Calculated properties

Ba2InSbO6 (space group Fm-3m) by r2SCAN meta-GGA -> highest zero-field quadrupole resonance frequency of the O nuclei 2.03 MHz
cubic TlNaFr2Cl6 (space group No. 225) by r2SCAN+rVV10 -> highest zero-field quadrupole resonance frequency of the Cl nuclei 13.5 MHz
cubic InTlCs2Cl6 (space group No. 225) by r2SCAN+rVV10 -> highest zero-field quadrupole resonance frequency of the Cl nuclei 11.3 MHz